Simulation summary

Formula & Space group & Functional & Phonon contribution to the entropy (T = 50 K) [J/(mol K)] & Phonon contribution to the entropy (T = 100 K) [J/(mol K)] & Phonon contribution to the entropy (T = 200 K) [J/(mol K)] & Phonon contribution to the entropy (T = 298 K) [J/(mol K)] & Phonon contribution to the entropy (T = 600 K) [J/(mol K)] & Phonon contribution to the entropy (T = 1000 K) [J/(mol K)] & expt. \\
\hline
vanadium aluminium carbide MAX phase (V2AlC) & - & r²SCAN & 1.2 & 10.0 & 39.2 & 66.0 & 125.6 & 174.0 & - \\
monoclinic LaCO & C2/m, monoclinic & r²SCAN & 5.1 & 19.5 & 49.8 & 72.9 & 119.1 & 155.1 & - \\
cubic CuTe2 (copper ditelluride) & Pa-3, cubic & r²SCAN & 24.9 & 62.4 & 109.8 & 138.6 & 190.5 & 228.6 & - \\
triclinic K2Mg(H2P2O7)2·2H2O & P-1, triclinic & r²SCAN & 50 & 146 & 322 & 471 & 825 & 1147 & - \\
rhombohedral ZnGa4As4S & R3m, rhombohedral & r²SCAN & 37 & 108 & 233 & 321 & 489 & 614 & - \\
CuZnMnSnSe4 & I-4 & r2SCAN+rVV10 & 59.2 & 137.6 & 252.0 & 327.2 & 463.2 & 564.8 & - \\
paramontroseite vanadium(IV) oxide (VO2) & Pnma, orthorhombic & r2SCAN+U & 1.5 & 8.1 & 27.3 & 46.2 & 89.7 & 125.7 & V2O4 (α, P21/c): standard entropy 24.5 cal/(mol K) (298 K) \\
La4O4SeS2 & Amm2 & r²SCAN & 30 & 97 & 220 & 311 & 491 & 628 & - \\